At the r2SCAN, with independent particles level, Ni2CrSe4 (space group C2/m, monoclinic) (gap: HSE06, wavelength: 365, period: 100, width: 30, height: 150) shows a n (film, λ = 365 nm) of 2.23 and an Im(ñ) of the film at 365 nm of 1.96.